DFT results

Within MACE-MPA-0 (machine-learned potential), Re3HfS4Te4 (space group R3m) is found to have a cell volume V (hexagonal axes) of 830.5 Å³ and a number of formula units Z of 3. Within r2SCAN, Cu4ZrSe4 (space group I-42m) is found to have a cell volume V of 374.9 Å³, a number of atoms in the cell of 18 and a volume per atom of 20.83 Å³.